Simulation summary

| Crystal | Space group | Method | Remark | Result |
|---|---|---|---|---|
| La3ScO6 | R-3 | DFT (r2SCAN) | - | unit cell volume (hexagonal axes) 989.4 Å³; number of atoms in the cell 60; volume per atom 16.49 Å³ |
| CuAu-I ordered InGaAs2 | - | DFT (r2SCAN) | - | volume of the conventional unit cell 102.1 Å³; number of formula units Z 1 |
| Au8In | I4/mmm | DFT (r2SCAN) | - | cell volume V (Z = 2) 322.9 Å³ |
| RhTeS | P2_13 | DFT (r2SCAN) | - | unit cell volume (12 atoms) 231.0 Å³ |
| SnNb3Se3 | P6_3/m | DFT (r2SCAN) | - | cell volume 300.2 Å³; number of formula units Z 2 |
| Ac2CoSi | P63/mmc | r2SCAN+rVV10 | - | unit cell volume 234.6 Å³; number of formula units Z 2; volume per atom 29.33 Å³ |
| AuSnSb | F-43m | DFT-PBEsol | - | unit cell volume (12 atoms) 304.4 Å³ |
| TaNbC2 | P-6m2 | DFT-PBE | - | volume of the conventional unit cell 52.67 Å³; number of formula units Z 1 |
| Pd5Zn2Al | I4/mmm | PET-OMat-S (machine-learned potential) | - | unit-cell volume 234.8 Å³; number of atoms in the cell 16 |
| Sr3CaV4O12 | I4/mmm | DFT (r2SCAN) | - | unit cell volume 446.4 Å³; number of formula units Z 2 |
| HfZrSi2O8 | I-4 | MACE-MPA-0+D3(BJ) (machine-learned potential) | - | unit-cell volume (24 atoms) 238.2 Å³; volume per atom 9.927 Å³ |
| WTiO4 | Cmmm | PET-OMat-S (machine-learned potential) | doubtful: it relaxed to a cell whose proportions differ from the given one's by over 8% | cell volume V 138.4 Å³; number of atoms in the cell 12 |
| double perovskite strontium aluminum tantalate | Fm-3m | optB88-vdW | - | cell volume 478.9 Å³; number of atoms in the cell 40; volume per atom 11.97 Å³ |
| CeSn3 | Pm-3m | DFT-PBE | - | volume of the unit cell (Z = 1) 105.4 Å³ |
| MgPbZn2Se2S2 | Cm | DFT-PBEsol | - | volume of the conventional unit cell (16 atoms) 361.8 Å³ |
| YVSi | Pnma | DFT (r2SCAN) | - | cell volume (Z = 4) 235.6 Å³ |
| Y3Pt2Ag3 | P-62m | SevenNet-0 (machine-learned potential) | - | volume of the conventional unit cell 179.6 Å³; number of atoms in the cell 8; volume per atom 22.45 Å³ |
| Fe2CoPt8 | C2/m | DFT (r2SCAN) | - | volume of the conventional unit cell (Z = 2) 320.5 Å³; volume per atom 14.57 Å³ |
| CsNaHgS2 | I-4m2 | hybrid DFT (HSE06) | - | unit cell volume (Z = 2) 284.6 Å³ |
| Cs5CuSb2 | R-3m | DFT (r2SCAN) | - | unit cell volume (hexagonal axes, 24 atoms) 1074 Å³; volume per atom 44.74 Å³ |
| Hf2Ru6B | Fm-3m | DFT (r2SCAN) | - | cell volume V (Z = 4) 511.9 Å³ |
| RbAgO2 | C2/c | DFT (r2SCAN) | - | unit cell volume (Z = 4) 350.5 Å³ |
| ZnO | Cmc21 | DFT-PBEsol | - | unit cell volume 94.87 Å³; number of atoms in the cell 8 |
| SrAl2PtO6 | R-3 | DFT-PBEsol | - | unit cell volume (hexagonal axes, Z = 3) 387.1 Å³ |